Formula	Symmetry	Case	Functional	Remark	Theoretical bandgap energy [eV]
Sn2SBr2	R-3m	-	GW (G0W0@HSE06)	-	1.51
Ca5MnO6	C2/m	-	HSE06	-	4.45
Zr3Ti3C2N4	Pmm2	+2.4% uniaxial strain along [010]	SCAN	-	0.00
PtSn6Sb	C2/m	-	r2SCAN	-	0.00
Rb2PmUTe4	P2/m	-	HSE06	4f levels left out	1.06
Ag2CdSiSeTe3	Cm	-3.6% biaxial strain in the (100) plane	mBJ	-	1.05
TiZn2In	P4/mmm	-	r2SCAN	-	0.00
Ga2Al4P3As3	Pmm2	-	HSE06	-	2.04
SrVNO2	Ima2	on the lattice of SrTaNO2	r2SCAN	-	0.00
SrCuVO4(OH)	P212121	-	HSE06	-	3.98
H6O2ICl	R3m	-	rVV10	-	4.10
TaNb5C3S6	Cm	-	HSE03	-	0.00